Be$_2$InGa$_3$Sn$_2$As$_8$ [P$\bar{4}$, No. 81] by r2SCAN => cell volume V 371.2 Å³, number of formula units Z 1